Calculated properties

## Fr2SnI4(100) surface (space group I4/mmm, tetragonal), 12.3 Å thick layer
HSE06 results
mean nearest-neighbour distance: 3.313 angstrom
slab thickness between the outermost nuclei: 9.570 angstrom
smallest interatomic separation: 2.951 angstrom